First-principles data

ScSb<sub>3</sub>Se<sub>6</sub> (#160); LDA; volume of the unit cell (hexagonal axes, Z = 3) 758.5 Å³; volume per atom 25.28 Å³
BiPdS (#198); r2SCAN; volume of the unit cell 255.6 Å³; number of atoms in the cell 12
α-K<sub>2</sub>Hg<sub>3</sub>Sn<sub>2</sub>S<sub>8</sub>; LAK; volume of the unit cell 1743 Å³; number of atoms in the cell 60; volume per atom 29.05 Å³
BaMnOsO<sub>6</sub> (#149); r2SCAN (remark: doubtful); volume of the unit cell 129.7 Å³; number of atoms in the cell 9
CuGeAlAs<sub>2</sub> (#47); LDA; volume of the unit cell (5 atoms) 95.27 Å³
ordered LiTa<sub>0.5</sub>Nb<sub>0.5</sub>O<sub>3</sub> (#146); PBE; volume of the unit cell (hexagonal axes) 325.5 Å³; number of atoms in the cell 30
wurtzite CdS (P63mc); PET-OMAD-S (machine-learned potential); volume of the unit cell 99.01 Å³; number of atoms in the cell 4; volume per atom 24.75 Å³
CoInSn<sub>2</sub> (#65); r2SCAN; volume of the unit cell 344.6 Å³; number of formula units Z 4; volume per atom 21.54 Å³
LaCu2P2 (P4/nmm); PET-MAD-S 1.6 (machine-learned potential); volume of the unit cell 167.0 Å³; number of formula units Z 2
BaB<sub>6</sub> (#221); PBEsol; volume of the unit cell (Z = 1) 76.62 Å³; volume per atom 10.95 Å³
Zr<sub>8</sub>C<sub>5</sub>N (#71); r2SCAN; volume of the unit cell (28 atoms) 413.2 Å³
Au<sub>2</sub>ZnSnSe<sub>4</sub> (#40); PET-OMAD-S (machine-learned potential); volume of the unit cell (32 atoms) 820.9 Å³
Sc<sub>3</sub>Ti<sub>2</sub>N<sub>5</sub> (#139); r2SCAN; volume of the unit cell (Z = 2) 211.2 Å³; volume per atom 10.56 Å³
Hf4InC2Bi (P-6m2); r2SCAN; volume of the unit cell (Z = 1) 142.7 Å³
Mn<sub>3</sub>PtAs (#115); r2SCAN; volume of the unit cell (Z = 1) 98.24 Å³; volume per atom 19.65 Å³
Na<sub>2</sub>Rh<sub>3</sub>PdB<sub>4</sub> (#21); r2SCAN; volume of the unit cell 563.6 Å³; number of atoms in the cell 40